Calculated properties

V2Rh3Pt3 (P-6m2, #187) was studied in DFT-r2SCAN, where its computed band gap including spin-orbit coupling equals 0.00 eV.

CaCoP4O12 (C2/c) was studied in DFT-HSE06, where its maximum absolute site-projected moment within Co spheres equals 2.66 μ_B.